Calculated properties

According to r2SCAN+rVV10, ZrSeS (space group No. 164) has a unit cell volume (6 atoms) of 145.3 Å³ and a volume per atom of 24.22 Å³.